Computed values

Ag4In3Sn (space group Pmm2)
functional: r²SCAN
CIE L*: 92
a* (CIELAB colour): 0.00
colour coordinate b*: 1
chroma in the CIE L*a*b* colour space: 1

cubic Al12 Rh1 Sc4 (space group Im-3m, No. 229)
functional: r²SCAN
CIE L*: 81
a* (CIELAB colour): -2
colour coordinate b*: 3
chroma in the CIE L*a*b* colour space: 3

SrMgZn2 (space group P63/mmc)
functional: r²SCAN
CIE L*: 79
a* (CIELAB colour): 8
colour coordinate b*: 1
chroma in the CIE L*a*b* colour space: 8

orthorhombic Hf2 Sc1 Sn1 (space group Cmcm, No. 63)
functional: r²SCAN
CIE L*: 78
a* (CIELAB colour): 0.00
colour coordinate b*: 6
chroma in the CIE L*a*b* colour space: 6